* Mg4ScO4N (I4/m, #87): r2SCAN meta-GGA magnetic moment 0.00 μB/formula unit